Calculated properties

r2SCAN+rVV10 shifted to the HSE06 gap gives C7H9AuCl2N in No. 12 an index of refraction for b-polarized light (589 nm) of 1.69, a refractive index at 589 nm for light polarized almost perpendicular to the bc plane of 2.06 and a refractive index at 589 nm at 3° to the c axis of 2.10.
r2SCAN+rVV10 shifted to the HSE06 gap predicts that C13H14ClN3O2 in No. 4 has a refractive index at 589 nm at 29° to the c axis of 1.62, a 589 nm refractive index along an indicatrix axis inclined at 38° to a of 1.84 and an index of refraction for b-polarized light (589 nm) of 1.89.
r2SCAN shifted to the HSE06 gap + SOC predicts that RbBiCu2Cl6 in No. 148 has an ordinary refractive index at 589 nm of 2.17 and a refractive index at 589 nm for light polarized along c of 1.88.
r2SCAN shifted to the HSE06 gap gives MgB9N in R-3m an ordinary refractive index at 589 nm of 2.71 and a refractive index at 589 nm for light polarized along c of 2.82.
r2SCAN shifted to the HSE06 gap gives NaLi2TlF6 in No. 146 an ordinary refractive index at 589 nm of 1.54 and a refractive index at 589 nm for light polarized along c of 1.51.
r2SCAN shifted to the HSE06 gap + SOC predicts that Bi4In9Ga3S24 in No. 6 has a 589 nm refractive index along an indicatrix axis inclined at 4° to a of 2.98, a n(589 nm) nearly ⊥ ab of 3.02 and an index of refraction for b-polarized light (589 nm) of 3.13.
r2SCAN shifted to the HSE06 gap gives NaLi2YSb2 in P-3m1 an ordinary refractive index at 589 nm of 5.15 and a refractive index at 589 nm for light polarized along c of 3.43.
r2SCAN+rVV10 shifted to the HSE06 gap gives C3H9IN6O in P-1 a 589 nm refractive index along an indicatrix axis inclined at 61° to a of 1.59, a real part of the refractive index at 589 nm with the electric field 26° off the b axis of 1.90 and a refractive index at 589 nm at 35° to the c axis of 1.93.
r2SCAN+rVV10 shifted to the HSE06 gap predicts that RbOsCl6 in No. 166 has an ordinary refractive index at 589 nm of 2.60 and a refractive index at 589 nm for light polarized along c of 2.45.
r2SCAN+rVV10 shifted to the HSE06 gap predicts that Os(NH3)4(NO)Cl3 in No. 107 has an ordinary refractive index at 589 nm of 1.71 and a refractive index at 589 nm for light polarized along c of 2.22.
r2SCAN shifted to the HSE06 gap predicts that La2O2(SeO3) in Pc has a n(589 nm) for E ⊥ bc of 1.91, an index of refraction for b-polarized light (589 nm) of 1.95 and a refractive index at 589 nm for light polarized along c of 1.96.
r2SCAN shifted to the HSE06 gap gives CaFe2O4-type SrSc2O4 an a-axis refractive index at 589 nm of 1.98, an index of refraction for b-polarized light (589 nm) of 2.03 and a refractive index at 589 nm for light polarized along c of 2.01.